Within HSE (25% exact exchange in Si, 33% in Ge) defect energies with mass action, Ge:Al (N_Al = 10^20.02 cm⁻³, T$_{growth}$ = 700 °C) is found to have a decimal logarithm of the hole number density per cubic centimetre of 20.02, a log10 concentration at the solubility limit (at./cm³) of 20.46 and a supersaturation of the dopant of -0.261 eV. Au (Fm-3m) was studied in DFT (PBEsol), where its λ$_{ep}$ equals 0.166 and its electron mean free path at 300 K equals 35.99 nm. Experimentally, it has an electron–phonon coupling constant of 0.13 (femtosecond pump-probe reflectivity). K2CuF4 (I4/mmm) was studied in DFT (r2SCAN) (remark: the magnetic order is undecided), where its largest atomic magnetic moment equals 0.77 μ_B, its magnetization equals 0.11 T, its magnitude of the spin polarisation P at the Fermi energy equals 100 % and its magnetic energy difference ΔE = E$_{other}$ − E$_{FM}$ (lowest-energy other order) equals 0.0 meV per magnetic atom. Zr$_{2}$TaWN$_{2}$ (P4mm) was studied in DFT (PBEsol), where its E$_{f}$ equals -0.57 eV per atom. hexagonal lithium phosphide (+0.5% biaxial strain in the (11-20) plane) was studied in GW (G₀W₀@PBE), where its calculated minimum direct energy gap equals 2.958 eV. Within DFT (r2SCAN), Sc$_{8}$Ni$_{2}$Ru$_{3}$Rh$_{3}$ (Pm$\bar{3}$m) is found to have a calculated bandgap energy of 0.00 eV. Within Boltzmann equation in PET-MAD, on a structure that the potential relaxed and DFT didn't, rhombohedral CsIrS2 (R-3m) (temperature: 300) is found to have a relative coherence contribution to the lattice thermal conductivity at 300 K (BTE, machine-learned potential) of 2 %, a Γ$_{4ph}$/Γ$_{total}$ of heat-carrying modes (300 K, BTE, ML potential) of 28 % and a phonon mean free path at 50% cumulative lattice thermal conductivity at 300 K (BTE, machine-learning potential) of 15.6 nm. RhCu (P3m1) was studied in DFT (PBEsol), where its near-Fermi-level density of states (DOS, window half-width ≈ 0.2 eV) equals 1.044 states/eV per atom, its mean Fermi speed equals 3.409 10⁵ m/s, its orientationally averaged unscreened plasma frequency equals 5.830 eV, its intraband plasma energy for polarisation parallel to the basal plane equals 6.156 eV, its ħω_p,c equals 5.117 eV and its orientation-averaged ρλ product equals 7.090 10⁻¹⁶ Ω m². Within r2SCAN+rVV10, BiInSe (R$\bar{3}$m) is found to have a ρ of 6.82 g cm⁻³, a cohesive energy (E$_{coh}$) of 3.02 eV per atom and a density of states at the Fermi energy of 0.05 per eV per atom. Within MACE-MPA-0 (machine-learned potential), D022 titanium trialuminide (-1% uniaxial strain along [110]) is found to have an atomic volume of 15.5 A^3/atom. Within HSE06@PBE, RbLaO$_{2}$ (R$\bar{3}$m) (on the lattice of KLaO2) is found to have a calculated minimum direct energy gap of 4.780 eV. ZrNF (zirconium nitride fluoride) (R$\bar{3}$m) was studied in DFT (r2SCAN), where its total magnetic moment per atom equals 0.00 μB per atom.